Calculations on Te [C2/c] with PET-MAD-S 1.6+D3(BJ) (machine-learned potential) yield a cell volume V (64 atoms) of 2432 Å³.

With LDA, we obtain for monoclinic HgSb₄S₈ [C2/c] a conventional cell volume of 2318 Å³ and a number of formula units Z of 8.

With GGA-PBE, we obtain for Ni [Fm-3m] a volume of the conventional unit cell of 43.52 Å³, a number of atoms in the cell of 4 and a volume per atom of 10.88 Å³.

Calculations on SrHfO3 [R3m] with CHGNet 0.3.0 (machine-learned potential) (remark: doubtful) yield a unit cell volume (hexagonal axes) of 213.5 Å³ and a number of atoms in the cell of 15.

Calculations on orthorhombic Cu₃Co₃Pt₂ [C222] with EAM (force field) yield a conventional cell volume of 189.9 Å³ and a number of atoms in the cell of 16.

With GGA-PBE, we obtain for rhombohedral PtMgO₂ [R3̄m] a volume of the conventional unit cell (hexagonal axes) of 133.0 Å³ and a number of formula units Z of 3.

With r²SCAN, we obtain for Mo6AgC [R-3] a volume of the conventional unit cell (hexagonal axes) of 352.8 Å³ and a number of formula units Z of 3.

With GGA-PBEsol, we obtain for Au2CuIn [I4/mmm] a volume of the conventional unit cell of 132.6 Å³ and a number of formula units Z of 2.

With LDA, we obtain for Th3RuSb3 [I-4m2] a cell volume V (14 atoms) of 394.0 Å³.

Calculations on Li2O [Fm-3m] with GGA-PBEsol yield a cell volume V (12 atoms) of 95.77 Å³ and a volume per atom of 7.981 Å³.

Calculations on 2H delafossite AlCuO₂ with LDA yield a cell volume (8 atoms) of 76.76 Å³.

Calculations on Fe2Mo [P63/mmc] with GGA-PBEsol (remark: doubtful) yield a unit cell volume (12 atoms) of 140.6 Å³.

With r²SCAN, we obtain for Sr4Ir2Cd3In [Cm] a cell volume of 571.5 Å³ and a number of atoms in the cell of 20.

Calculations on monoclinic SnBaF₄ [P2₁] with GGA-PBEsol yield a cell volume V (Z = 2) of 210.3 Å³ and a volume per atom of 17.52 Å³.

Calculations on tetragonal GaAsO₄ [I4̄] with r2SCAN+rVV10 yield a cell volume V (12 atoms) of 187.3 Å³ and a volume per atom of 15.61 Å³.

Calculations on orthorhombic GeSeS [I2₁2₁2₁] with r²SCAN yield a unit-cell volume (Z = 4) of 315.2 Å³.

With GGA-PBE, we obtain for orthorhombic Nb₄Mn₂Si₃Ge₂ [Ibam] a unit cell volume (Z = 4) of 660.4 Å³ and a volume per atom of 15.01 Å³.

With r2SCAN+rVV10, we obtain for Gd2BiI2 [P-3m1] a volume of the conventional unit cell (5 atoms) of 180.0 Å³ and a volume per atom of 36.01 Å³.

With GGA-PBE, we obtain for MnB [Cmcm] a cell volume of 66.51 Å³, a number of atoms in the cell of 8 and a volume per atom of 8.313 Å³.

Calculations on tetragonal Ti₅Te₄ [I4/m] with MACE-MPA-0 (machine-learned potential) yield a unit cell volume of 391.5 Å³ and a number of atoms in the cell of 18.

With LDA, we obtain for RbLi2BrCl2 [Immm] a unit cell volume of 268.4 Å³, a number of formula units Z of 2 and a volume per atom of 22.37 Å³.

Calculations on cubic Sc₂AgS₄ [Fd3̄m] with r²SCAN yield a conventional cell volume (56 atoms) of 1218 Å³ and a volume per atom of 21.75 Å³.

Calculations on tetragonal ThSiTe [I4/mmm] with r2SCAN+rVV10 yield a unit cell volume (12 atoms) of 318.7 Å³.

With r²SCAN, we obtain for zinc-blende SnC [F-43m] a volume of the conventional unit cell (8 atoms) of 128.9 Å³ and a volume per atom of 16.11 Å³.

Calculations on triclinic H₂P₂OF₄ [P1̄] with r2SCAN+rVV10 yield a unit-cell volume of 237.1 Å³, a number of formula units Z of 2 and a volume per atom of 13.17 Å³.

Calculations on cubic Li₂CsSb [Fm3̄m] with LDA yield a unit cell volume of 412.3 Å³ and a number of atoms in the cell of 16.

Calculations on Ca3Pt2Bi3 [Cmcm] with r2SCAN+rVV10 yield a cell volume (Z = 4) of 824.6 Å³.

With GGA-PBEsol, we obtain for tetragonal Co₂ZrGe₃ [I4/mmm] a unit cell volume of 358.7 Å³ and a number of atoms in the cell of 24.

With SOGGA, we obtain for rhombohedral SnSr₄Te₅ [R3̄m] a unit cell volume (hexagonal axes, Z = 3) of 1047 Å³ and a volume per atom of 34.89 Å³.

Calculations on tetragonal HgZnSi₂P₄ [I4̄] with GGA-PBEsol yield a unit cell volume of 316.0 Å³ and a number of atoms in the cell of 16.

Calculations on CoNi2In2 [P3m1] with PET-OMat-S (machine-learned potential) yield a unit cell volume (Z = 1) of 79.92 Å³.

Calculations on cubic CoHfSi [F4̄3m] with MACE-MPA-0 (machine-learned potential) yield a unit cell volume (Z = 4) of 190.9 Å³.